First-principles data

## LaPdCuAl5 [Imm2]
DFT (r2SCAN) results
remark: metallic, and in good metals electrons carry most of the heat
Wiedemann–Franz estimate of κ_e at T = 300 K: 37 W/(m·K)
Pugh's ductility index (B/G): 1.69
speed of sound (longitudinal): 5.90 km s⁻¹
S-wave velocity V_S: 3.40 km s⁻¹
average elastic wave velocity v_m: 3.77 km s⁻¹
Debye temperature T_D: 428 K
glass limit of κ_lat: 1.0 W/(m·K)

## AgZr2(PO4)3 [R-3c]
DFT (r2SCAN) results
r.m.s. amplitude of thermal vibration of O along the c-axis at T = 298 K: 0.117 Å
298 K rms displacement ⟨u_⊥c²⟩^(1/2) of oxygen atoms: 0.116 Å

## Nb2CuCS2 [P3m1]
SevenNet-0 (machine-learned potential) results
compression modulus: 151 GPa

## NaPb2CrCl8 [P2/m]
r²SCAN+U+rVV10 results
E_hull: 75 meV/atom
theoretical density: 3.99 g/cm³
heat of formation with spin-orbit effects included: -1.393 eV atom⁻¹

## Ca2PdAu3Ga4 [P-4m2]
DFT (r2SCAN) results
R(450 nm): 62 %
R(550 nm): 72 %
R(633 nm): 72 %
R(650 nm): 72 %

## Rb2ScCl5 [P4/mmm]
HSE06+BSE results
binding energy of the lowest Q = 0 exciton: 1.754 eV
optical gap (lowest bright exciton): 3.478 eV
n(589 nm) with excitonic effects: 1.797

## CrNbO4 [Pbcn]
r²SCAN+U results
magnetic polarization J: 0.54 T

## SrAg2MnS4 [I-42m]
DFT (r2SCAN) results
magnetic polarization J: 0.22 T
spin polarization at the Fermi level: 60 %

## scrutinyite (PbO2)
DFT (r2SCAN) results
Pb-site V_zz: -6.98 ×10²¹ V/m²
asymmetry parameter of the electric field gradient at Pb: 0.74
O-site V_zz: -11.9 ×10²¹ V/m²
asymmetry parameter of the electric field gradient at O: 0.49
O NQCC (absolute value): 7.37 MHz
highest zero-field quadrupole resonance frequency of the O nuclei: 2.12 MHz

## Na2AgUS4 [P2/m]
r²SCAN shifted to the HSE06 gap results
refractive index (589 nm, nearly ⊥ ab plane): 2.57
refractive index for 589 nm light polarised parallel to the b-axis: 3.01
real part of the refractive index at 589 nm with the electric field 9° off the a axis: 3.57

## Pm-3m CoGa(110) on a Fm-3m TiC(100) substrate
r²SCAN+rVV10 results
separation work: 2.28 J/m^2
shortest distance across the interface: 1.98 Å
Φ(CoGa) − Φ(TiC): 0.351 eV

## PbGe2STe2 [Cm]
sX-LDA results
calculated energy gap: 0.68 eV

## Cs2IrI2Br4 [I4/mmm]
r²SCAN+rVV10 results
μ_Ir: 0.46 μ_B
μ_I: 0.08 μ_B

## TeO2/ZrSe2 van der Waals heterostructure
HSE06 with r²SCAN's spin-orbit shift results
calculated energy gap of ZrSe2: 1.08 eV
calculated energy gap of TeO2: 3.67 eV

## chalcopyrite BeSiN2 [I-42d], temperature: 300, grain: 20
DFT (r2SCAN) results
highest principal lattice thermal conductivity (LTC) at 300 K from an r2SCAN phonon BTE calculation: 204.64 W/(m·K)
directionally averaged lattice thermal conductivity κ_l at 300 K for a monoisotopic composition (Peierls–Boltzmann equation, r2SCAN): 187.12 W/(m·K)
four-phonon contribution to the total scattering rate of heat-carrying phonons at 300 K (BTE, r2SCAN): 2.2 %
Λ_50 at 300 K (phonon BTE, r2SCAN): 178.8 nm
lattice thermal conductivity along the a axis at 300 K from the Boltzmann transport equation with r2SCAN: 166.28 W/(m·K)
phonon thermal conductivity along b at 300 K from r²SCAN Boltzmann transport calculations: 166.28 W/(m·K)

## Ca6Bi2AsP [P21/c], Bi on As's site
r²SCAN+rVV10 with HSE06 band edges results
(+/0) thermodynamic transition level above the valence band edge: 0.12 eV
(+/0) thermodynamic transition level below the conduction band edge: 1.25 eV

## Sr4Bi6O19 [I23]
r²SCAN + SOC results
remark: The undoped crystal's own electrons and holes change the coefficient by 10 μV/K or more up to 10¹⁹ per cm³ at 600 K and up to 10²⁰ at 900 K, and the second set's often at heavier doping and lower temperature too. Those values, of which some even have their sign reversed, hang on the gap, and on giving electrons and holes the same relaxation time. r2SCAN usually makes a gap too narrow. HSE06 gives these bands a gap of 1.57 eV; The holes are so heavy that they may hop rather than move in bands, which the calculation assumes
undoped Seebeck coefficient at 600 K: -566 μV K⁻¹
undoped Seebeck coefficient at 900 K: -386 μV K⁻¹

## PdO2 [Pnnm], CB electrons
HSE06 + SOC results
peak τ-scaled power factor σS²/τ at 300 K: 28 ×10¹⁰ W/(m K² s)
peak τ-scaled power factor σS²/τ at 600 K: 70 ×10¹⁰ W/(m K² s)
peak τ-scaled power factor σS²/τ at 900 K: 110 ×10¹⁰ W/(m K² s)

## Ca6N3HI2 [P-3m1]
hybrid DFT (HSE06) results
calculated energy gap: 3.13 eV

## Ba5Tm8Zn4O21 [I4/m]
DFT (r2SCAN) results
number of electrons in occupied 5p states per Ba atom: 5.9
occupied Ba 5p band center relative to the valence band maximum: -11.07 eV
number of electrons in occupied 5d states per Tm atom: 1.3
occupied Tm 5d band center relative to the valence band maximum: -2.84 eV
number of electrons in occupied 3d states per Zn atom: 9.9
occupied Zn 3d band center relative to the valence band maximum: -4.94 eV

## V2O3F [Cmcm], 300 K
r²SCAN+U results
phonon thermal conductivity in the a direction inside one 100 nm grain: 13 W/(m·K)
κ_L along b in a single 100 nm grain: 9.5 W/(m·K)
intragrain lattice thermal conductivity along c for a grain size of 100 nm: 18 W/(m·K)

## K2NaZnF6, (110)-cut slab, with a thickness of about 9 Å
HSE03 results
N(E) within ~0.2 eV of E_F: 0.657 states/eV per atom

## MgFeGe [P4/nmm]
DFT (r2SCAN) results
net spin moment: 0.84 μB/atom

## Ta2Nb2C3 [C2/m], neutral V(C)
DFT (r2SCAN) results
total magnetic moment difference (cell with one vacancy minus perfect cell): 0.00 μ_B

## amorphous Te-Ge-Ag (16 at.% Ge and 12 at.% Ag, balance Te)
r²SCAN+rVV10 results
remark: a learned potential made the glass
density (d): 6.019 g/cm³
modulus of elasticity: 26.894 GPa
mean coordination number ⟨r⟩: 3.160
mean bond distance: 2.793 Å
energy of formation: 0.062 eV atom⁻¹

## Zn2SnO4 [Cmmm], Al(Sn)
r²SCAN with HSE06 band edges results
(0/-) thermodynamic transition level above the valence band edge: 1.12 eV
(0/-) thermodynamic transition level below the conduction band edge: 1.37 eV

## La3FeBi [R3m], +2% isotropic strain within the (0001) plane
MACE-MPA-0 (machine-learned potential) results
E_strained − E_unstrained: 6.890 meV/atom
mean biaxial stress (tension positive): 1.804 GPa

## columbite-type NiV2O6
r²SCAN+U results
magnetic polarization J: 0.26 T

## PdMo(NH3)4O4 [I4_1/amd]
r²SCAN+rVV10 results
E_hull: 0.0 meV/atom
cohesive energy per atom: 3.94 eV atom⁻¹
theoretical density: 2.63 g/cm³

## RbHfF5 [Cmce], Rb(i), growth conditions giving the lowest defect formation energy
r²SCAN with HSE06 band edges results
remark: further charges may be stable
ΔE_f(q = +1) with the Fermi energy at the VBM: -4.67 eV
ΔE_f(q = 0) with the Fermi energy at the VBM: 2.73 eV

## I4/mmm La2BiO2(101) on a P-4m2 Ga2AsP(001) [zincblende (100)] substrate
r²SCAN+rVV10 results
shortest distance across the interface: 1.88 Å
interface dipole barrier: -2.65 eV

## Ti4Nb4Mo [I4/mmm]
DFT (r2SCAN) results
ε_2 at 0.5 eV excluding the intraband (Drude) term: 199
ε_2 at 0.75 eV excluding the intraband (Drude) term: 90
ε_2 at 1 eV excluding the intraband (Drude) term: 47
ε_2 at 1.25 eV excluding the intraband (Drude) term: 35
ε_2 at 1.5 eV excluding the intraband (Drude) term: 29
ε_2 at 2 eV excluding the intraband (Drude) term: 19